Computed values

olivine-type SmNaGeO4 / DFT-r2SCAN / unit cell volume: 406.0 Å³ / number of formula units Z: 4